Within PBEsol with the coupling to phonons, with spin-orbit coupling, Pb2La4Cl3 (P-3m1) is found to have a Sommerfeld coefficient with SOC of 12.30 mJ/(mol K²).